tetragonal Y4Rh (space group No. 141) by r2SCAN -> nearest neighbours (Y–Rh) 2.65 Å
orthorhombic CuMgAuO4 (space group No. 74) by r2SCAN+U -> nearest neighbours (Cu–O) 1.84 Å, nearest neighbours (Mg–O) 1.94 Å, nearest neighbours (Au–O) 1.98 Å